r2SCAN+rVV10 gives rhombohedral Ca2NiGa in R3m, rhombohedral an unscreened free-carrier plasma energy ħω_p of 4.57 eV, a minimum principal-axis bare plasma energy ħω_p,min of 4.21 eV, a lowest-energy plasmon of 4.67 eV, a width of the transparent window on the high-energy side of the plasmon of 0.00 eV, a −ε1/ε2 at 633 nm of 0.81 and a solar absorptivity of the opaque material of 33 %.

DFT-r2SCAN gives a-As39Se48Te13 (remark: a learned potential made the glass) a static k value of 13.149.

r2SCAN+D3(BJ) gives hexagonal zirconium ditelluride in P63mc, hexagonal a lowest zone-centre optic mode frequency (negative when imaginary) of 18.05 cm-1.

DFT-PBEsol predicts that Y5Co4Cu in P4/mmm has a V/N of 18.3 Å^3/atom.

DFT-PBEsol predicts that tetragonal SrCa3S4 in P4/mmm, tetragonal has a calculated direct band gap of 2.190 eV.

r2SCAN+rVV10 gives P-4m2 Si3Ge(110) [diamond structure (100)]/I-42d zinc tin phosphide (100) (remark: not checked against measurements) a valence band discontinuity ΔEv (positive if higher in Si3Ge) of -0.09 eV and a conduction band discontinuity ΔEc (positive if higher in Si3Ge) of -0.93 eV.

DD-RSH-CAM gives a W-on-Li substitution in ferroelectric lithium tantalate a FWHM at 300 K of the luminescence from hole capture by a centre of charge +4 of 0.85 eV.

r2SCAN+rVV10 gives a Pnma germanium selenide (100)/Immm LiC(112) stack a work of separation per unit area of 0.30 J/m^2, a shortest interatomic distance across the interface of 2.77 Å and a dipole-induced potential shift at the interface of 0.04 eV.